Calculated properties

| crystal | method | remark | ρKG(300 K) [μΩ cm] |
|---|---|---|---|
| a-Mo0.47W0.2N0.33 | r2SCAN meta-GGA | a learned potential made the glass | 188 |
| Ni0.54Pt0.28Al0.18 amorphous alloy | r2SCAN meta-GGA | a learned potential made the glass; some cells are partly ordered | 93.5 |